DFT results

Crystal & Space group & Case & Theory & Remark & Result \\
\hline
CsCeAuTe3 & Cmcm & - & r2SCAN + spin-orbit coupling & - & valence spin splitting 0.00 meV; valence spin splitting coefficient α 0.00 eV Å; conduction spin splitting 0.00 meV; conduction spin splitting coefficient α 0.00 eV Å \\
B3 Fe1 Mo3 & Cmcm, no. 63 & - & r2SCAN & - & field gradient Vzz (Fe) 1.56 ×10²¹ V/m²; field gradient's asymmetry (Fe) 0.58 \\
SrCaO2 & I41/amd & O vacancy, in the growth that favours it most & r2SCAN with HSE06 band edges & further charges may be stable & formation energy with Fermi level at valence band top (charge +2) -5.24 eV; formation energy with Fermi level at valence band top (charge +1) -2.91 eV; formation energy with Fermi level at valence band top (charge 0) 1.06 eV \\
Ge1 S2 & Fdd2, no. 43 & tellurium at the germanium position (site 2 of 2), 1 out of 12 & PET-OMat-S (machine-learned potential) & - & substitution energy 1.92 eV \\
Cu1 Pd1 V1 & P4/nmm, no. 129 & - & r2SCAN & - & nearest neighbours (Cu–Cu) 2.45 Å; nearest neighbours (V–V) 2.57 Å; nearest neighbours (V–Pd) 2.61 Å \\
Au2 Ca1 Ge1 S2 Se2 & C2, no. 5 & - & r2SCAN+rVV10 & - & nearest neighbours (Ge–S) 2.25 Å; nearest neighbours (Au–S) 2.32 Å; nearest neighbours (Ge–Se) 2.38 Å; nearest neighbours (Au–Se) 2.43 Å; nearest neighbours (Ca–S) 2.79 Å \\
La1 Ni1 Rh2 & R$\bar{3}$m, no. 166 & - & r2SCAN & - & absorption of a small sphere in water (400 to 700 nm) 13 μm²/μm³; absorption of a small sphere in water (700 to 1350 nm) 3.1 μm²/μm³ \\
Fe1 Ga4 Rh3 & P4/mmm, no. 123 & - & r2SCAN & - & elastic constant (C11) 278 GPa; elastic constant (C12) 128 GPa; elastic constant (C13) 137 GPa; elastic constant (C33) 237 GPa; elastic constant (C44) 86.4 GPa; elastic constant (C66) 83.4 GPa \\
SrBe2N2 & I4/mcm & interstitial H, in the growth that favours it most & r2SCAN with HSE06 band edges & - & formation energy with Fermi level in mid gap 0.97 eV \\
Te & C2/m, no. 12 & Te 3d core electrons, reference: NiTe2, in space group 164 & r2SCAN & - & binding energy from the Fermi level 572.77 eV; binding energy shift 0.15 eV; initial state part of the shift 0.24 eV; screening part of the shift -0.09 eV \\
Cr1 O6 Pd1 Ti1 & P4$_2$nm, no. 102 & - & r2SCAN+U & - & shear modulus 88 GPa; Young's modulus 234 GPa \\
CrCo2Zn & P4/mmm & - & r2SCAN & - & resistivity times mean free path along worst axis 20.1 ×10⁻¹⁶ Ω m² \\
Au1 Zn2 Zr1 & Cmcm, no. 63 & - & r2SCAN & - & states at the Fermi level 0.48 per eV per atom \\
Ni1 O3 Si1 & R$\bar{3}$, no. 148 & - & r2SCAN+U & - & net magnetic moment 0.00 μB/atom \\
Fe3 Ga2 Re3 & Pmmm, no. 47 & lattice parameters set to Mn$_3$Fe$_3$Ga$_2$ values & r2SCAN & - & net magnetic moment 0.98 μB/atom \\
Fe1 Ni1 O12 Ta4 & Cmmm, no. 65 & at T = 600 K & r2SCAN+U & - & lattice thermal conductivity 3.2 W/(m K); isotopically pure lattice thermal conductivity 3.2 W/(m K); lattice thermal conductivity in 100 nm grains 2.7 W/(m K); lattice thermal diffusivity 0.97 mm²/s; isochoric heat capacity 3.33 MJ/(m³ K); heat capacity weighted anharmonic linewidth percent of frequency 7.5 \\
AlBNAs & R3m & -3% biaxial strain in the (11-20) plane, other dimensions held & r2SCAN & - & energy relative to the unstrained cell 31.19 meV/atom; mean in-plane stress, positive in tension -14.11 GPa \\
magnesium aluminate (111) [Fd$\bar{3}$m] on a Zn$_2$PN$_3$(100) [Cmc2$_1$] substrate & - & - & r2SCAN+rVV10 with HSE06 band edges & - & valence offset (film less substrate) -1.14 eV; conduction offset (film less substrate) 1.92 eV \\
Cs2 O12 Ti1 W3 & R$\bar{3}$m, no. 166 & - & r2SCAN & - & shear modulus 96 GPa; Young's modulus 231 GPa \\
Cr1 Mn2 O6 Sb1 & R3, no. 146 & - & r2SCAN+U & - & shear modulus 60 GPa; Young's modulus 160 GPa \\
Zr34Mo2O37 & Amm2 & (031) surface & r2SCAN & - & surface energy 1.55 J/m2 \\
In1 Pd4 Sb1 & Pnma, no. 62 & - & r2SCAN & - & mean Bader basin volume (Pd) 17.5 Å³; mean Bader basin volume (In) 16.0 Å³; mean Bader basin volume (Sb) 17.0 Å³ \\
As2 Mg1 Ni5 & Immm, no. 71 & - & r2SCAN & - & theoretical band gap 0.00 eV \\
Ce3 In1 S8 Tl3 & R$\bar{3}$m, no. 166 & - & r2SCAN+rVV10 & - & mean Bader charge (Tl) 0.63 e; mean Bader charge (Ce) 1.93 e; mean Bader charge (In) 1.44 e; mean Bader charge (S) -1.14 e \\